{"compound": "K2Mg(CO3)2", "space_group": "R-3m", "method": "r²SCAN shifted to the HSE06 gap", "n_o(589 nm)": 1.65, "c-axis refractive index at 589 nm": 1.49}
{"compound": "LaAlGe2O7", "space_group": "P2_1/c, monoclinic", "method": "r²SCAN shifted to the HSE06 gap", "n (λ = 589 nm, E at 58° to c)": 1.81, "refractive index at 589 nm in a direction 31° from the a axis": 1.81, "refractive index n along [010] at λ = 589 nm": 1.85}
{"compound": "Tm2O2(CN2)", "space_group": "P-3m1, trigonal", "method": "r²SCAN shifted to the HSE06 gap", "n_o(589 nm)": 1.85, "c-axis refractive index at 589 nm": 2.22}
{"compound": "Mo3SCl7", "space_group": "P3m1, trigonal", "method": "r²SCAN+U+rVV10 shifted to the HSE06 gap", "n_o(589 nm)": 2.33, "c-axis refractive index at 589 nm": 2.17}
{"compound": "ordered GeTe0.5Se0.5", "space_group": "R-3m, rhombohedral", "method": "r²SCAN shifted to the HSE06 gap", "n_o(589 nm)": 4.23, "c-axis refractive index at 589 nm": 4.27}
{"compound": "Na3USe4", "space_group": "Cmmm, orthorhombic", "method": "r²SCAN+rVV10 shifted to the HSE06 gap", "refractive index n_a at 589 nm": 2.48, "refractive index n along [010] at λ = 589 nm": 2.89, "c-axis refractive index at 589 nm": 2.87}
{"compound": "C24H24I2S2Si2", "space_group": "P-1", "method": "r²SCAN+rVV10 shifted to the HSE06 gap", "refractive index at 589 nm in a direction 19° from the b axis": 1.64, "n (λ = 589 nm, E at 24° to c)": 2.09, "refractive index at 589 nm in a direction 35° from the a axis": 2.71}
{"compound": "K2AgPu3O12", "space_group": "C2/m, monoclinic", "method": "r²SCAN shifted to the HSE06 gap", "refractive index at 589 nm in a direction 25° from the a axis": 2.37, "refractive index n along [010] at λ = 589 nm": 2.65, "n (λ = 589 nm, E at 54° to c)": 2.79}
{"compound": "C7H7NO3", "space_group": "P-1, triclinic", "method": "r²SCAN+rVV10 shifted to the HSE06 gap", "n (λ = 589 nm, E at 44° to c)": 1.48, "refractive index at 589 nm in a direction 22° from the b axis": 1.87, "refractive index at 589 nm in a direction 38° from the a axis": 2.12}
{"compound": "CH6N6O5", "space_group": "P-1, triclinic", "method": "r²SCAN+rVV10 shifted to the HSE06 gap", "refractive index at 589 nm in a direction 40° from the b axis": 1.57, "n (λ = 589 nm, E at 6° to c)": 1.76, "refractive index at 589 nm in a direction 29° from the a axis": 1.93}
{"compound": "Ba3NiRu2O9", "space_group": "P-3m1, trigonal", "method": "r²SCAN+U shifted to the HSE06 gap", "n_o(589 nm)": 2.80, "c-axis refractive index at 589 nm": 2.81}
{"compound": "SBr3Cl", "space_group": "Pmn2_1, orthorhombic", "method": "r²SCAN+rVV10 shifted to the HSE06 gap", "refractive index n_a at 589 nm": 3.05, "refractive index n along [010] at λ = 589 nm": 2.00, "c-axis refractive index at 589 nm": 2.56}